First-principles data

Pt2In3 [P-3m1] / r²SCAN+rVV10 / theoretical band gap: 0.0 eV
3R-WS2 [R3m], sheet, 3 layers / SevenNet-l3i5+D3(BJ) (machine-learned potential) / cleavage energy: 0.6 J m⁻²
hcp Cd [P63/mmc], +1.5% biaxial strain in the (10-10) plane, other dimensions held / RPBE+D3 / mean Fermi velocity ⟨v_F⟩: 11.60 10⁵ m/s / ⟨σ_∥⟩ (tension positive): 1.184 GPa
ScAuO2 [P6_3/mmc] / PET-OMat-S (machine-learned potential) / lattice thermal conductivity at 300 K, averaged over x, y and z: 13.03 W/(m K) / lattice thermal conductivity κ_⊥ (normal to c) at 300 K: 10.81 W/(m K) / c-axis lattice thermal conductivity at 300 K: 17.48 W/(m K) / average κ_L at 300 K (isotopically pure): 13.04 W/(m K)